* Al₂AsSb in P4̄m2: PBEsol (remark: doubtful) total (electronic + ionic) dielectric constant 13.0
* Cr₅Ge₃ in I4/mcm: r2SCAN lattice constant a 9.738 Å, cell length c 4.972 Å [observed: a = 9.427, c = 4.786 Å (D8m)]
* PrRhO3 in Pnma: r2SCAN mean vibrational wavenumber of the Pr sublattice 141 cm^-1, mean vibrational wavenumber of the Rh sublattice 235 cm^-1, mean vibrational wavenumber of the O sublattice 423 cm^-1
* RbV(SO₄)₂ in R3̄, calculated at 600 K: r2SCAN+U median phonon MFP for thermal transport 1.9 nm, median group velocity vg of the heat carriers 2.6 km s⁻¹, median phonon scattering time for heat-carrying modes 0.81 ps
* ZrMnPt in P4/nmm: AM05 (remark: not the ground state) electronic DOS in a window of about ±0.2 eV centered on the Fermi energy 1.035 states/eV per atom, electron spin polarization in an energy window around EF -17.00 %, largest local spin magnetic moment μ_spin 3.435 μ_B
* antimony tritelluride (Sb₂Te₃) in R3̄m, ε_biax = -1.5% in the (101̄0) plane: rev-vdW-DF2 electronic DOS in a window of about ±0.2 eV centered on the Fermi energy 0.330 states/eV per atom, strain-induced change in total energy 2.002 meV per atom, mean in-plane stress (negative in compression) -0.622 GPa
* Na₂YScS₄ in P3̄m1: MS-PBEl (remark: doubtful) directional harmonic mean hole mass ⟨1/mh*⟩⁻¹ 0.606 m_0
* Sr₂AuZn in Amm2: r2SCAN interband ε2 at 0.5 eV 66, interband ε2 at 0.75 eV 52, interband ε2 at 1 eV 28, interband ε2 at 1.25 eV 21, interband ε2 at 1.5 eV 14, interband ε2 at 2 eV 6.2
* Hf4RuCu in P4/mmm: r2SCAN C11 263 GPa, C12 79.3 GPa, C13 96.6 GPa, C33 201 GPa, C44 66.4 GPa, C66 59.1 GPa
* CuNiSbS3 in P212121, S vacancy, site 4a at 0.21 0.13 0.91: r2SCAN with HSE06 band edges (remark: further charges may be stable) (0/+) thermodynamic transition level above the valence band edge 0.43 eV, (0/+) thermodynamic transition level below the conduction band edge 0.99 eV
* dicalcium stannate (Ca₂SnO₄) in Imma, H interstitial defect (Hᵢ): DD-RSH-CAM (-/+) thermodynamic transition level above the valence band edge 4.83 eV, (-/+) thermodynamic transition level below the conduction band edge 0.65 eV
* Ge2N2O in Cmc21, +3% uniaxial strain along [010], other dimensions held: PBEsol min. optical phonon freq. at Γ (imag. as negative) 136.8 cm^-1, average ε∞ 4.161, directionally averaged long-wavelength refractive index 2.040 [observed: Ge2N2O (phase not stated): refractive index = 1.8 (film, GeO2 layer nitrided by long ammonia anneal)]